Simulation summary

Q: What does SevenNet-0 (machine-learned potential) give for CoNiSnSb (space group Pmma)?
A: The cell volume (8 atoms) is 138.3 Å³.